Computed values

Within DFT (r2SCAN), TlTaF8 [P-1, no. 2] is found to have a cell volume of 360.6 Å³ and a number of formula units Z of 2.

Ga2Al3 [R-3m, no. 166] was studied in DFT-LDA, where its cell volume (hexagonal axes) equals 243.2 Å³, its number of formula units Z equals 3 and its volume per atom equals 16.22 Å³.

Fe2CoPdNi4 [C2/m, no. 12] was studied in DFT (PBE), where its cell volume (Z = 2) equals 188.1 Å³.

InVCl3 [R-3, no. 148] was studied in r²SCAN+rVV10, where its volume of the conventional unit cell (hexagonal axes, Z = 6) equals 791.7 Å³.

Within r²SCAN+rVV10, Ca2Al3Ge [R-3m, no. 166] is found to have a conventional cell volume (hexagonal axes, Z = 3) of 368.8 Å³.

Within MS-B86bl, BaAu2Ni [R-3m, no. 166] is found to have a volume of the unit cell (hexagonal axes, Z = 3) of 290.5 Å³.

Within DFT-LDA, rock-salt mercury sulfide [Fm-3m, no. 225] is found to have a unit cell volume (8 atoms) of 158.9 Å³ and a volume per atom of 19.86 Å³.

Within PET-OMat-S (machine-learned potential), half-Heusler LuPtBi is found to have a unit cell volume of 296.0 Å³ and a number of atoms in the cell of 12.

Within r²SCAN+rVV10, Li2GeBr4 [P4/mmm] is found to have a unit cell volume of 167.4 Å³ and a number of formula units Z of 1.

Within DFT (r2SCAN), V3S4 (trivanadium tetrasulfide) [P63/m, no. 176] is found to have a unit cell volume (14 atoms) of 257.6 Å³.

PtO [P42/mmc] was studied in r²SCAN+rVV10, where its unit cell volume equals 51.08 Å³, its number of formula units Z equals 2 and its volume per atom equals 12.77 Å³.

Hf2Se2TeS [Pm, no. 6] was studied in rVV10, where its unit cell volume equals 161.4 Å³ and its number of formula units Z equals 1.

ZnAg6Al [P-6m2, no. 187] was studied in DFT (PBEsol), where its unit cell volume (8 atoms) equals 128.5 Å³ and its volume per atom equals 16.07 Å³.

Within LAK, MgSc3C [Pm-3m, no. 221] is found to have a unit-cell volume (5 atoms) of 99.77 Å³.

Mn2SnF6 [P-31m] was studied in MACE-MPA-0 (machine-learned potential), where its cell volume V (9 atoms) equals 145.7 Å³.

Within DFT (PBEsol), RuO3 [R-3c] is found to have a volume of the unit cell (hexagonal axes, Z = 6) of 260.9 Å³.